CeTh2O6 [I4/mmm, No. 139] by DFT (r2SCAN) => conventional cell volume (Z = 2) 256.5 Å³
K2NiF6 [Fm-3m, No. 225] by DFT (r2SCAN) => unit-cell volume 515.3 Å³, number of atoms in the cell 36
La2AgZnSb4 [P-4m2, No. 115] by RPBE => volume of the conventional unit cell 223.2 Å³, number of atoms in the cell 8, volume per atom 27.90 Å³
BaMg2Ti2O7 [Cmm2, No. 35] by SevenNet-l3i5 (machine-learned potential) => volume of the unit cell 576.0 Å³, number of formula units Z 4, volume per atom 12.00 Å³
PtFe [Pm-3m] by r2SCAN+rVV10 (remark: not the ground state) => conventional cell volume (2 atoms) 28.16 Å³
La2AuSb [Cmcm, No. 63] by r2SCAN+rVV10 => unit cell volume (Z = 4) 498.9 Å³
MgNiGe3As4 [P3m1, No. 156] by r2SCAN+rVV10 => cell volume V (9 atoms) 188.6 Å³
Ru3Rh2Al5 [P2/m] by DFT-PBEsol => conventional cell volume (Z = 1) 131.3 Å³
Cd2STe [P63mc, No. 186] by PET-OMat-S (machine-learned potential) => cell volume V 248.3 Å³, number of atoms in the cell 8
Ba3Ru2O9 [R-3c, No. 167] by DFT (r2SCAN) => volume of the unit cell (hexagonal axes, 84 atoms) 1206 Å³
Ti4PbSiN2 [P2/m, No. 10] by hybrid DFT (HSE06) => volume of the unit cell (8 atoms) 109.1 Å³
Be2SiO4 [R-3] by DFT (r2SCAN) => unit-cell volume (hexagonal axes, 126 atoms) 1108 Å³
Sn2Pb11Si [R3m, No. 160] by PET-MAD-S 1.6 (machine-learned potential) => unit-cell volume (hexagonal axes) 1632 Å³, number of formula units Z 3, volume per atom 38.85 Å³
NaAsSe3 [C2/m, No. 12] by DFT (r2SCAN) => unit cell volume 550.3 Å³, number of atoms in the cell 20
PtNi3Si4 [Pmc21, No. 26] by GFN1-xTB (tight binding) (remark: doubtful: it relaxed to a cell whose proportions differ from the given one's by over 8%) => conventional cell volume (16 atoms) 232.8 Å³, volume per atom 14.55 Å³
CaCoO [P42/mmc, No. 131] by MACE-MPA-0 (machine-learned potential) => cell volume 93.76 Å³, number of atoms in the cell 6
La3Ti2N3O4 [I-4m2] by DFT-PBEsol => volume of the conventional unit cell 313.0 Å³, number of atoms in the cell 24, volume per atom 13.04 Å³
Ca8Bi3SbO2 [Amm2, No. 38] by hybrid DFT (HSE06) => conventional cell volume (Z = 2) 740.2 Å³
Ti2NbCo3 [Amm2, No. 38] by DFT-PBEsol => unit-cell volume 159.5 Å³, number of atoms in the cell 12
GaNb4S8 [F-43m] by r2SCAN+D4 => unit-cell volume (Z = 4) 998.4 Å³
GdAg7GaV7F48 [Cm, No. 8] by DFT (r2SCAN) => conventional cell volume (128 atoms) 1901 Å³
chalcopyrite CuAlSe2 by DFT (r2SCAN) => cell volume V 345.6 Å³, number of atoms in the cell 16
CdTe by PET-MAD-S 1.6 (machine-learned potential) => volume of the unit cell (Z = 4) 281.6 Å³
BaLaPd2P2 [P-3m1] by SevenNet-l3i5 (machine-learned potential) => unit cell volume (6 atoms) 138.3 Å³
Ba3AlAs3 [Cmce, No. 64] by r2SCAN+rVV10 => unit cell volume 1815 Å³, number of atoms in the cell 56
MgZnGe2As4 [I-4] by DFT (LDA) => conventional cell volume 368.9 Å³, number of formula units Z 2, volume per atom 23.05 Å³
MgSc2HfO6 [R-3] by HSEsol => unit cell volume (hexagonal axes) 355.8 Å³, number of formula units Z 3
Bi6O8ICl [I4/mmm, No. 139] by hybrid DFT (HSE06) => unit-cell volume 593.7 Å³, number of formula units Z 2
ScInTe2 [P-3m1] by WC => cell volume V (Z = 1) 120.7 Å³, volume per atom 30.18 Å³
Be3P2 [I-42d, No. 122] by r2SCAN+rVV10 => volume of the unit cell (Z = 4) 261.6 Å³
Mn2C [Pnnm] by DFT (r2SCAN) => unit cell volume (6 atoms) 63.36 Å³, volume per atom 10.56 Å³
Zr3Ru2Pt [P4/mmm, No. 123] by MACE-MPA-0 (machine-learned potential) => cell volume (6 atoms) 109.0 Å³